## Sn2PbSeTe2 in P3m1
LDA results
cell volume (Z = 1): 176.1 Å³

## Ti4PdInC2 in P-6m2
SCAN results
cell volume (Z = 1): 111.3 Å³

## gallium monochloride (GaCl) in R-3m
vdW-DF-C09 results
cell volume (hexagonal axes, Z = 6): 294.3 Å³
volume per atom: 24.53 Å³

## mercurous nitrite (HgNO2) in P2_1/c
rVV10 results
cell volume: 272.8 Å³
number of atoms in the cell: 16